First-principles data

We ran r2SCAN meta-GGA on orthorhombic Sc4Pd4Ag3Au (Imm2) and found that its conventional cell volume (24 atoms) is 423.1 Å³.

We ran r2SCAN+rVV10 on cubic MgHg (Pm-3m) and found that its conventional cell volume is 40.40 Å³ and its number of formula units Z is 1.

When Al2AsP (P3m1) is calculated with DFT (PBE), the conventional cell volume is 88.60 Å³ and the number of formula units Z is 1.

When LiNbO3-type LiTaO3 is calculated with DFT-LDA, the volume of the conventional unit cell (hexagonal axes, Z = 6) is 305.5 Å³ and the volume per atom is 10.18 Å³.

When AgInAu2 (Pmm2) is calculated with HSE06 hybrid DFT, the volume of the conventional unit cell (4 atoms) is 75.84 Å³.

We ran r2SCAN meta-GGA on monoclinic Pb6Cd4Se4TeS5 (Pm) and found that its cell volume V is 518.3 Å³ and its number of formula units Z is 1.

We ran r2SCAN meta-GGA on tetragonal ordered BaZr0.5Hf0.5O3 (P4/mmm) and found that its unit cell volume (10 atoms) is 147.2 Å³.

When orthorhombic ErNiIn2 (Cmcm) is calculated with r2SCAN meta-GGA, the cell volume V is 322.6 Å³ and the number of formula units Z is 4.

When triclinic GdY2Sc3O6(O2)3 (P1) is calculated with r2SCAN meta-GGA, the cell volume (Z = 1) is 212.4 Å³.

We ran r2SCAN+D3(BJ)-ATM on orthorhombic YScO3 (Imma) and found that its volume of the conventional unit cell is 248.4 Å³ and its number of formula units Z is 4.

When monoclinic Ti2NbCu2Zn2 (C2/m) is calculated with r2SCAN meta-GGA, the conventional cell volume is 203.7 Å³ and the number of formula units Z is 2.

We ran r2SCAN meta-GGA on tetragonal Ta2Mn (I4/mmm) and found that its volume of the conventional unit cell is 92.94 Å³ and its number of formula units Z is 2.

When trigonal ordered In0.75Ga0.25Te0.25Se0.75 (P3m1) is calculated with PET-OMat-S+D3(BJ) (machine-learned potential), the volume of the unit cell (8 atoms) is 235.0 Å³ and the volume per atom is 29.37 Å³.

When SrIn4Ge2 (Cmmm) is calculated with r2SCAN meta-GGA, the conventional cell volume is 366.7 Å³ and the number of atoms in the cell is 14.

When monoclinic TiPtSn2S8 (P2/m) is calculated with rev-vdW-DF2, the volume of the conventional unit cell is 254.9 Å³ and the number of atoms in the cell is 12.

We ran DFT (PBEsol) on B31 RhGe and found that its unit-cell volume is 118.5 Å³ and its number of formula units Z is 4.